Simulation summary

[DD-RSH-CAM] chalcopyrite lithium aluminum telluride: calculated band gap by DD-RSH-CAM = 3.60 eV
[DD-RSH-CAM] AgCd2AlS4 [Pmn21], against: CdS: calculated band gap by DD-RSH-CAM = 3.31 eV